Calculated properties

DFT-r2SCAN run on MgY₂S₃ [I4/mmm, #139] finished: E_hull = 53 meV/atom, cohesive energy = 5.16 eV/atom, Fermi-level density of states = 0.25 per eV per atom, γ_band = 3.54 mJ/(mol K²), calculated density = 4.09 g/cm³
DFT-r2SCAN run on Pt₅CoV₄ [Pmmm, #47] finished: E_hull = 58 meV/atom, cohesive energy = 5.71 eV/atom, Fermi-level density of states = 0.68 per eV per atom, γ_band = 16.1 mJ/(mol K²), calculated density = 14.62 g/cm³, heat of formation with spin-orbit effects included = -0.528 eV/atom
PBEsol+DMFT run on Al₂PdFe (110) surface [P4/mmm, #123], 8.3 Å film finished: electronic heat capacity coefficient = 15.728 mJ/(mol K²)
PBEsol+DMFT run on RhIrBaB₂ [I-4m2, #119] finished: electronic heat capacity coefficient = 3.035 mJ/(mol K²)
DFT-r2SCAN run on amorphous WSiN (atomic ratio W:Si:N = 41:17:42) (remark: a learned potential made the glass) finished: DOS(EF) = 0.28 per eV per atom, γ_band = 0.79 ×10⁻⁴ k_B/K per atom
DFT-r2SCAN run on YAg2Zn10 [Fmmm] finished: E_hull = 61 meV/atom, cohesive energy = 2.05 eV/atom, Fermi-level density of states = 0.36 per eV per atom, γ_band = 10.9 mJ/(mol K²), calculated density = 7.68 g/cm³
DFT-r2SCAN run on Al₂Cu₄MnSc [P4/mmm, #123] finished: E_hull = 41 meV/atom, cohesive energy = 4.05 eV/atom, Fermi-level density of states = 0.31 per eV per atom, γ_band = 5.92 mJ/(mol K²), calculated density = 6.12 g/cm³
PBEsol+DMFT run on A15 AuTi₃ finished: electronic heat capacity coefficient = 10.640 mJ/(mol K²)
DFT-r2SCAN run on V3Mo2Ru [P4/mmm] finished: E_hull = 25 meV/atom, cohesive energy = 5.50 eV/atom, Fermi-level density of states = 0.64 per eV per atom, γ_band = 9.12 mJ/(mol K²), calculated density = 8.82 g/cm³
DFT-r2SCAN run on LaNiSiN [P4/nmm] finished: E_hull = 0.0 meV/atom, cohesive energy = 5.71 eV/atom, Fermi-level density of states = 0.46 per eV per atom, γ_band = 4.32 mJ/(mol K²), calculated density = 6.53 g/cm³
PBEsol+DMFT run on V₂ZrC₂ [Immm, #71] finished: electronic heat capacity coefficient = 4.785 mJ/(mol K²)
r²SCAN+rVV10 run on amorphous Zr56Hf44 oxide (remark: a learned potential made the glass) finished: S_vib(300 K) = 2.33 k_B per atom, zero-point energy per atom = 67.9 meV/atom
DFT-r2SCAN run on Mg2IrCu3 [R-3m] finished: E_hull = 0.0 meV/atom, cohesive energy = 3.92 eV/atom, Fermi-level density of states = 0.42 per eV per atom, γ_band = 5.94 mJ/(mol K²), calculated density = 8.26 g/cm³, heat of formation with spin-orbit effects included = -0.213 eV/atom
r²SCAN+rVV10 run on MgCa₁₁Sb₉ [Iba2, #45] finished: E_hull = 0.0 meV/atom, cohesive energy = 3.62 eV/atom, Fermi-level density of states = 0.21 per eV per atom, γ_band = 10.3 mJ/(mol K²), calculated density = 4.21 g/cm³, heat of formation with spin-orbit effects included = -1.174 eV/atom
DFT-r2SCAN run on AlScY [Cmcm, #63] finished: E_hull = 37 meV/atom, cohesive energy = 4.23 eV/atom, Fermi-level density of states = 0.81 per eV per atom, γ_band = 5.76 mJ/(mol K²), calculated density = 3.70 g/cm³
DFT-r2SCAN run on Np₃As₄ [I-43d, #220] finished: E_hull = 33 meV/atom, cohesive energy = 4.68 eV/atom, Fermi-level density of states = 0.70 per eV per atom, γ_band = 11.55 mJ/(mol K²), calculated density = 10.29 g/cm³, heat of formation with spin-orbit effects included = -1.141 eV/atom
DFT-r2SCAN run on V12Sn3P [Pmmm] finished: E_hull = 61 meV/atom, cohesive energy = 4.56 eV/atom, Fermi-level density of states = 0.77 per eV per atom, γ_band = 29.3 mJ/(mol K²), calculated density = 7.12 g/cm³, heat of formation with spin-orbit effects included = -0.234 eV/atom
DFT-r2SCAN run on PdRuSi [F-43m, #216] finished: lowest optical-branch frequency at the BZ center (negative for an imaginary mode) = 224.0 1/cm, mean coefficient of linear thermal expansion at T = 300 K = 6.828 ppm/°C, Grüneisen γ(300 K) = 1.696, CP(T = 300 K) = 68.76 J/(mol K), S_298.15 = 81.57 J/(mol K)
r²SCAN+U run on MnAmO3 [Pnma] finished: E_hull = 14 meV/atom, Fermi-level density of states = 0.07 per eV per atom, γ_band = 0.80 mJ/(mol K²), calculated density = 9.61 g/cm³, heat of formation with spin-orbit effects included = -2.746 eV/atom
DFT-r2SCAN run on Os₄Lu₃Si₁₃ [Pm-3n, #223] finished: E_hull = 113 meV/atom, cohesive energy = 5.74 eV/atom, Fermi-level density of states = 0.25 per eV per atom, γ_band = 11.6 mJ/(mol K²), calculated density = 8.27 g/cm³, heat of formation with spin-orbit effects included = -0.424 eV/atom
DFT-r2SCAN run on Al₄Ga₅Zn [I4, #79] finished: E_hull = 141 meV/atom, cohesive energy = 2.86 eV/atom, Fermi-level density of states = 0.37 per eV per atom, γ_band = 8.6 mJ/(mol K²), calculated density = 4.83 g/cm³
DFT-r2SCAN run on AlZnON [Pca2₁, #29] finished: isochoric molar heat capacity at 50 K = 8.0 J/(mol K), isochoric molar heat capacity at 100 K = 24.0 J/(mol K), isochoric molar heat capacity at 200 K = 51.6 J/(mol K), isochoric molar heat capacity at 298 K = 69.6 J/(mol K), isochoric molar heat capacity at 600 K = 90.0 J/(mol K), isochoric molar heat capacity at 1000 K = 96.0 J/(mol K)
r²SCAN+rVV10, harmonic run on Sr2AuBi [Fm-3m] finished: edge wavenumber ratio ν_high/ν_low for the first gap in the r2SCAN lattice vibration spectrum (1 in the absence of a gap) = 1, zero-point energy (r2SCAN) = 14.0 meV/atom, entropy of lattice vibrations at 298 K at the r2SCAN level = 214.8 J/(mol K)
DFT-r2SCAN run on Mo₅VTa₆ [Immm, #71] finished: E_hull = 14 meV/atom, cohesive energy = 6.89 eV/atom, Fermi-level density of states = 0.63 per eV per atom, γ_band = 17.6 mJ/(mol K²), calculated density = 13.49 g/cm³, heat of formation with spin-orbit effects included = -0.183 eV/atom
PBEsol+DMFT run on Co5Al4Ge [P4/mmm], -0.5% uniaxial strain along [001] finished: electronic heat capacity coefficient = 23.08 mJ/(mol K²)
DFT-r2SCAN run on ZnHgS₂ [P-4m2, #115] finished: phonon entropy at 50 K = 28.8 J/(mol K), phonon entropy at 100 K = 60.4 J/(mol K), phonon entropy at 200 K = 111.2 J/(mol K), phonon entropy at 298 K = 146.4 J/(mol K), phonon entropy at 600 K = 213.2 J/(mol K), phonon entropy at 1000 K = 263.6 J/(mol K)
r²SCAN+U run on NiKAsO₄ [R-3, #148] finished: phonon entropy at 50 K = 9.1 J/(mol K), phonon entropy at 100 K = 37.8 J/(mol K), phonon entropy at 200 K = 96.6 J/(mol K), phonon entropy at 298 K = 144.9 J/(mol K), phonon entropy at 600 K = 249.2 J/(mol K), phonon entropy at 1000 K = 333.2 J/(mol K)
r²SCAN+rVV10 run on Y₆Sb₃TeSe₂ [C2/m, #12] finished: E_hull = 21 meV/atom, cohesive energy = 5.18 eV/atom, Fermi-level density of states = 0.36 per eV per atom, γ_band = 10.2 mJ/(mol K²), calculated density = 5.96 g/cm³, heat of formation with spin-orbit effects included = -1.651 eV/atom
DFT-r2SCAN run on CuPd₄BaSb₂ [R-3m, #166] finished: E_hull = 101 meV/atom, cohesive energy = 3.95 eV/atom, Fermi-level density of states = 0.60 per eV per atom, γ_band = 11.20 mJ/(mol K²), calculated density = 8.72 g/cm³, heat of formation with spin-orbit effects included = -0.518 eV/atom
DFT-r2SCAN run on VTi₃C₄ [I4/mmm, #139] finished: E_hull = 21 meV/atom, cohesive energy = 7.01 eV/atom, Fermi-level density of states = 0.29 per eV per atom, γ_band = 5.44 mJ/(mol K²), calculated density = 5.14 g/cm³
DFT-r2SCAN run on AlB2-type magnesium diboride [P6/mmm, #191] finished: superconducting energy gap = 2.4 meV, superconducting gap spread = 180 %, London penetration depth λL = 36 nm, ξ = 49 nm, phonon-enhanced Sommerfeld coefficient = 2.6 mJ/(K² mol of formula units), electronic density of states N(EF) for both spin directions = 0.22 per eV per atom; vs observed: Sommerfeld coefficient 2.7 mJ/(mol K²) (normal state, from fields up to 16 T, specific heat)
r²SCAN+rVV10 run on Cu3ReCl2F6 [C2/m] finished: E_hull = 35 meV/atom, cohesive energy = 3.95 eV/atom, Fermi-level density of states = 0.32 per eV per atom, γ_band = 9.1 mJ/(mol K²), calculated density = 5.27 g/cm³, heat of formation with spin-orbit effects included = -1.586 eV/atom